Simulation summary

r²SCAN+rVV10 gives NbO6Sr2Zr (P4/mmm) a unit cell volume of 136.2 Å³ and a number of atoms in the cell of 10.

LDA gives In4Sb3N (P-43m) a volume of the unit cell (8 atoms) of 223.8 Å³ and a volume per atom of 27.98 Å³.

r²SCAN+U gives F7K2W (P21) a unit cell volume (20 atoms) of 363.6 Å³.

r2SCAN gives AgO6SbSr3 (R-3c) a cell volume (hexagonal axes, 66 atoms) of 980.1 Å³.

MACE-MPA-0 (machine-learned potential) predicts that HfO2Sr (R3m) has a cell volume (hexagonal axes, 12 atoms) of 215.4 Å³.

HSE06 gives Cs2NaLiMn2Te4 (C222) (remark: not the ground state) a unit-cell volume of 698.9 Å³ and a number of formula units Z of 2.

r2SCAN predicts that CdRhZr2 (Fm-3m) has a unit cell volume (16 atoms) of 312.5 Å³ and a volume per atom of 19.53 Å³.

AM05 predicts that CCrTa (P3m1) has a unit cell volume of 34.70 Å³, a number of formula units Z of 1 and a volume per atom of 11.57 Å³.

r²SCAN+D3(BJ) predicts that C8H7AsO2 (P21) has a unit cell volume of 400.6 Å³ and a number of formula units Z of 2.

PET-OMat-S (machine-learned potential) gives BaMnSb2 (I4/mmm) a unit-cell volume of 488.7 Å³ and a number of formula units Z of 4.

PET-OMat-S+D3(BJ) (machine-learned potential) gives spinel GeMg2O4 a unit cell volume of 568.8 Å³ and a number of atoms in the cell of 56.

revPBE+D3 predicts that Zn3As2 (P42/nmc) has a cell volume (Z = 8) of 786.0 Å³.